Simulation summary

Crystal  Symmetry  Case  Theory  Remark  Result  experiment
CoPt  -  film, in (10-10) orientation,, about 9 Å thick, with Al for the outermost Pt  PBEsol+DMFT  -  electronic heat capacity coefficient γ 38.82 mJ/(mol K²)  -
NbPdZn2(110) surface  P4/mmm, #123  6.1 Å film  PBEsol+DMFT  -  electronic heat capacity coefficient γ 7.688 mJ/(mol K²)  -
a-La0.56Al0.44Ox  -  -  r2SCAN+rVV10  a learned potential made the glass  vibrational entropy at 300 K 2.55 k_B per atom; zero-point energy 67.2 meV/atom  -
La2Mg4CuAu  Amm2, #38  -  r²SCAN  -  energy above hull 3 meV/atom; cohesive energy 3.11 eV/atom; states at Fermi level 0.56 per eV per atom; unenhanced Sommerfeld coefficient 10.56 mJ/(mol K²); density 5.47 g/cm³; formation energy with spin-orbit coupling -0.368 eV/atom  -
Y2WMoC3  Cm, #8  -  r²SCAN  -  energy above hull 27 meV/atom; cohesive energy 6.79 eV/atom; states at Fermi level 0.38 per eV per atom; unenhanced Sommerfeld coefficient 6.23 mJ/(mol K²); density 7.87 g/cm³; formation energy with spin-orbit coupling -0.403 eV/atom  -
Sr2LaAg3  Cmmm, #65  -  r²SCAN  -  energy above hull 36 meV/atom; cohesive energy 2.93 eV/atom; states at Fermi level 0.74 per eV per atom; unenhanced Sommerfeld coefficient 10.50 mJ/(mol K²); density 6.07 g/cm³  -
Y3Pt5Si  Imma, #74  -  r²SCAN  -  energy above hull 0.0 meV/atom; cohesive energy 6.34 eV/atom; states at Fermi level 0.44 per eV per atom; unenhanced Sommerfeld coefficient 9.36 mJ/(mol K²); density 12.41 g/cm³; formation energy with spin-orbit coupling -1.263 eV/atom  -
V6W5Mn  Immm, #71  -  r²SCAN  -  energy above hull 37 meV/atom; cohesive energy 5.99 eV/atom; states at Fermi level 0.60 per eV per atom; unenhanced Sommerfeld coefficient 16.9 mJ/(mol K²); density 12.48 g/cm³; formation energy with spin-orbit coupling -0.060 eV/atom  -
La2Pd3AuAl4  P-4m2  -  r²SCAN  -  energy above hull 31 meV/atom; cohesive energy 4.66 eV/atom; states at Fermi level 0.70 per eV per atom; unenhanced Sommerfeld coefficient 16.5 mJ/(mol K²); density 7.47 g/cm³; formation energy with spin-orbit coupling -0.868 eV/atom  -
SrCaAu2Zn2  P-3m1, #164  -  r²SCAN  -  energy above hull 9 meV/atom; cohesive energy 2.91 eV/atom; states at Fermi level 0.52 per eV per atom; unenhanced Sommerfeld coefficient 7.44 mJ/(mol K²); density 7.72 g/cm³; formation energy with spin-orbit coupling -0.644 eV/atom  -
TiVInC  P63mc  -  r²SCAN  -  energy above hull 4 meV/atom; cohesive energy 5.45 eV/atom; states at Fermi level 0.49 per eV per atom; unenhanced Sommerfeld coefficient 4.60 mJ/(mol K²); density 6.63 g/cm³  -
Li4SeO5  C2/c  -  r²SCAN  -  isochoric heat capacity (50 K) 12 J/(mol K); isochoric heat capacity (100 K) 48 J/(mol K); isochoric heat capacity (200 K) 126 J/(mol K); isochoric heat capacity (298 K) 174 J/(mol K); isochoric heat capacity (600 K) 226 J/(mol K); isochoric heat capacity (1000 K) 240 J/(mol K)  -
La2Au2As3  C2/m, #12  -  r²SCAN  -  energy above hull 21 meV/atom; cohesive energy 4.37 eV/atom; states at Fermi level 0.02 per eV per atom; unenhanced Sommerfeld coefficient 0.42 mJ/(mol K²); density 8.80 g/cm³; formation energy with spin-orbit coupling -1.046 eV/atom  -
Sr2Al2O5  P-1  -  PET-MAD, harmonic, at constant volume, on a structure that the potential relaxed and DFT didn't  -  harmonic heat capacity at 298 K by a learned potential 166.5 J/(mol K)  -
Pt4Ni4Ga  -  (100) film, about 8 Å thick (on the ordered crystal's own axes)  PBEsol+DMFT  -  electronic heat capacity coefficient γ 80.190 mJ/(mol K²)  -
Ti2CoPt  P2/m, #10  -  r²SCAN  -  energy above hull 69 meV/atom; cohesive energy 5.58 eV/atom; states at Fermi level 0.60 per eV per atom; unenhanced Sommerfeld coefficient 5.68 mJ/(mol K²); density 10.05 g/cm³; formation energy with spin-orbit coupling -0.634 eV/atom  -
Li4PdNp3S8  C2/m  -  r²SCAN  -  energy above hull 76 meV/atom; cohesive energy 4.55 eV/atom; states at Fermi level 0.44 per eV per atom; unenhanced Sommerfeld coefficient 16.6 mJ/(mol K²); density 5.57 g/cm³; formation energy with spin-orbit coupling -1.583 eV/atom  -
Lu3Cu4Si4  Immm  -  r²SCAN  -  energy above hull 0.0 meV/atom; cohesive energy 4.95 eV/atom; states at Fermi level 0.20 per eV per atom; unenhanced Sommerfeld coefficient 5.1 mJ/(mol K²); density 8.51 g/cm³  -
La3Au4Ge4  Immm, #71  -  r²SCAN  -  energy above hull 0.0 meV/atom; cohesive energy 4.56 eV/atom; states at Fermi level 0.34 per eV per atom; unenhanced Sommerfeld coefficient 8.7 mJ/(mol K²); density 9.96 g/cm³; formation energy with spin-orbit coupling -0.850 eV/atom  -
Pt2Sc2O7  Fd-3m, #227  -  r2SCAN, quasi-harmonic to first order, at constant pressure, with the electrons' part, if any  -  heat capacity at constant pressure at 300 K by r2SCAN 204 J/(mol K)  -
a-Te0.84Ge0.08Sb0.08  -  -  r2SCAN+rVV10  a learned potential made the glass  vibrational entropy at 300 K 6.12 k_B per atom; zero-point energy 17.0 meV/atom  -
Ba4Rh2AgZn  P-6m2  -  r2SCAN+rVV10  -  energy above hull 52 meV/atom; cohesive energy 3.40 eV/atom; states at Fermi level 0.69 per eV per atom; unenhanced Sommerfeld coefficient 13.12 mJ/(mol K²); density 5.17 g/cm³  -
Mg4IrNiIn2  P-6m2, #187  -  PBEsol+DMFT  -  electronic heat capacity coefficient γ 11.072 mJ/(mol K²)  -
Y5Mg  C2/m, #12  -  r²SCAN  -  energy above hull 66 meV/atom; cohesive energy 3.69 eV/atom; states at Fermi level 1.37 per eV per atom; unenhanced Sommerfeld coefficient 19.38 mJ/(mol K²); density 4.12 g/cm³  -
L10 PdCd  -  -  r2SCAN, harmonic, at constant volume  -  harmonic heat capacity at 298 K by r2SCAN 48.4 J/(mol K)  -
Al2Te3  Imm2, #44  -  PET-OMAD-S (machine-learned potential)  -  lowest optical phonon at the zone centre (negative if imaginary) 36.54 cm⁻¹; mean linear thermal expansion coefficient at 300 K 12.21 10⁻⁶/K; mean Grüneisen parameter at 300 K 0.777; heat capacity at constant pressure at 300 K 116.85 J/(mol K); entropy at 298.15 K 191.45 J/(mol K)  Al2Te3 (phase not stated): heat capacity = 121.2 J/(mol K) (298 K)
YPt2In7  I4/mmm, #139  -  r²SCAN  -  energy above hull 0.0 meV/atom; cohesive energy 3.81 eV/atom; states at Fermi level 0.30 per eV per atom; unenhanced Sommerfeld coefficient 7.0 mJ/(mol K²); density 9.32 g/cm³; formation energy with spin-orbit coupling -0.579 eV/atom  -
MnRhAs2  Pmc21, #26  -  r²SCAN  -  energy above hull 74 meV/atom; cohesive energy 4.05 eV/atom; states at Fermi level 0.41 per eV per atom; unenhanced Sommerfeld coefficient 3.84 mJ/(mol K²); density 8.03 g/cm³  -
YPt3Al9  R32, #155  -  r²SCAN  -  energy above hull 0.0 meV/atom; cohesive energy 5.00 eV/atom; states at Fermi level 0.14 per eV per atom; unenhanced Sommerfeld coefficient 4.3 mJ/(mol K²); density 6.69 g/cm³; formation energy with spin-orbit coupling -0.885 eV/atom  -
Sr2CaUAs4  P2/m, #10  -  r2SCAN+rVV10  -  energy above hull 91 meV/atom; cohesive energy 4.26 eV/atom; states at Fermi level 0.24 per eV per atom; unenhanced Sommerfeld coefficient 4.56 mJ/(mol K²); density 5.67 g/cm³; formation energy with spin-orbit coupling -1.242 eV/atom  -
Li3Ba2NbN4  C2/c, #15  -  r²SCAN  -  isochoric heat capacity (50 K) 47 J/(mol K); isochoric heat capacity (100 K) 96 J/(mol K); isochoric heat capacity (200 K) 163 J/(mol K); isochoric heat capacity (298 K) 198 J/(mol K); isochoric heat capacity (600 K) 233 J/(mol K); isochoric heat capacity (1000 K) 243 J/(mol K)  -
Sr2La2Cu3FeO10  Pbam, #55  -  r2SCAN+U  -  energy above hull 5 meV/atom; states at Fermi level 0.15 per eV per atom; unenhanced Sommerfeld coefficient 6.5 mJ/(mol K²); density 6.32 g/cm³  -